When LaY3Cu2 in P4/mmm is calculated with r2SCAN, the average volume per atom is 26 Å^3/atom.